First-principles data

* A15 IrNb3, Ta on the Ir site (Ta_Ir), 1 out of 8: PBEsol substitution energy 1.70 eV
* tetragonal Mn3PdTi4 (space group P4/mmm): OFR2 calculated band gap 0.00 eV
* I-42d CdSnP2(100) on I-42d CdGeAs2(100), fit 3: HSE06 (remark: not checked against measurements) valence offset (film less substrate) -0.45 eV, conduction offset (film less substrate) 0.30 eV
* orthorhombic Ir4Mg3Sn (space group Pmmm): r2SCAN interband ε2 (3 eV) 11, interband ε2 (5 eV) 6.5
* orthorhombic GdLuO3 (space group Pnma): r2SCAN calculated least direct gap 4.37 eV
* trigonal Ag2CrO2 (space group P-3m1), temperature: 300, mass of: Ag, mass: 300.0: Boltzmann equation in r2SCAN, with Ag's mass set to 300 (remark: without scattering by electrons or spins; metallic, and in good metals electrons carry most of the heat; the lattice part leaves out scattering by electrons, so may be too high) lattice thermal conductivity along b at 300 K by the Boltzmann equation in r2SCAN, with one element's mass changed 21.54 W/(m K), lattice thermal conductivity along c at 300 K by the Boltzmann equation in r2SCAN, with one element's mass changed 2.06 W/(m K)
* hexagonal Be17Ti2 (space group P63/mmc): r2SCAN permittivity at 633 nm (ε1) -1.1, permittivity at 633 nm (ε2) 19
* orthorhombic Cl5Cs2MgTl (space group Immm): r2SCAN+rVV10 mean Bader charge (Cs) 0.85 e, mean Bader charge (Tl) 0.80 e, mean Bader charge (Mg) 1.74 e, mean Bader charge (Cl) -0.85 e